Q: What does DFT-r2SCAN give for Rh6LaSiSb3 in P-6m2, #187?
A: The mean atomic volume is 17.4 A^3/atom.

Task: estimate the DFT-HSE06 result for the (10-2) surface of SrInTaO5 in C2/c (ending in O over O and SrInTaO, from the bulk band edges).
Answer: valence band maximum below the vacuum level 6.58 eV

Q: What does r2SCAN+U+rVV10 give for Tl2Ni(H2P2O7)2·2H2O in P-1, #2?
A: The energy above the convex hull is 0.0 meV/atom, the ρ is 4.06 g/cc and the E_form (SOC) is -1.736 eV per atom.

Task: estimate the DFT-r2SCAN result for AlGa3P4 in P-43m, #215 (remark: signs depend on the cell's orientation).
Answer: SHG coefficient d14 34.7 pm/V

Q: What does r2SCAN with HSE06 band edges give for the Ta_{Zn} defect in tri-α-PbO2-type zinc tantalate (growth conditions most conducive to defect formation) (remark: further charges may be stable)?
A: The E_form (EF at midgap) is -3.61 eV.

Q: What does r2SCAN+rVV10 with HSE06 band edges give for the O_{S} defect in orthorhombic germanium monosulfide in Pnma, #62?
A: The free-to-bound emission linewidth at 300 K (hole capture in charge state -2) is 0.41 eV.

Task: estimate the SOGGA result for SnSrN2 in I-42d, #122.
Answer: calculated smallest direct gap 1.107 eV

Q: What does DFT-r2SCAN give for Al2Ag2SeS3 in C2, #5?
A: The hole mass 7° off the ab-plane normal is 1.6 m_0, the hole effective mass along b is 1.9 m_0 and the hole effective mass at 7° from the a axis is 2.4 m_0.

Q: What does DFT-HSE06 give for the (110) Ga4Rh5Ti surface in P4/mmm, #123 (4.2-Å-thick slab)?
A: The DOS near EF (about ±0.2 eV) is 0.461 states/eV per atom.

Task: estimate the DFT-r2SCAN result for GaHg2AgS4 in I-4, #82.
Answer: mean atomic volume 23.7 A^3/atom

Task: estimate the DFT-r2SCAN result for a chemically disordered alloy of Bi12Ge0.333Sn0.667O20 in I23, #197.
Answer: E_form -1.34 eV per atom

Task: estimate the DFT-r2SCAN result for barium iridate in C2/c, #15.
Answer: absorption cross section per particle volume (C_abs/V) for a small sphere immersed in water, 400 to 700 nm 9.7 μm²/μm³ and absorption cross section per particle volume (C_abs/V) for a small sphere immersed in water, 700 to 1350 nm 11 μm²/μm³

Q: What does DFT-r2SCAN give for BiSn3Zn4Ba2 in P-4m2, #115?
A: The absorption cross section per particle volume (C_abs/V) for a small sphere immersed in water, 400 to 700 nm is 12 μm²/μm³ and the absorption cross section per particle volume (C_abs/V) for a small sphere immersed in water, 700 to 1350 nm is 5.6 μm²/μm³.

Q: What does r2SCAN with HSE06 band edges give for the Co_{Ca} defect in CaSrO2 in I41/amd, #141 (growth conditions most conducive to defect formation)?
A: The E_form (EF at midgap) is 0.95 eV.

Task: estimate the DFT-r2SCAN result for ScGdGe2O7 in C2, #5.
Answer: B/G ratio 3.02, longitudinal speed of sound 6.02 km/s, transverse speed of sound 2.88 km/s, mean sound speed 3.24 km/s, Debye temperature θD 408 K and minimal lattice thermal conductivity (k_min) 1.2 W/mK

Task: estimate the r2SCAN+SOC result for NaCaLaCl6 in P-31c.
Answer: Eg (r2SCAN+SOC) 4.89 eV